Simulation summary

B1 CdTe was studied in WC (remark: doubtful: it includes the strain energy of another functional's geometry), where its ΔE relative to the ZB phase equals 112.4 meV atom⁻¹.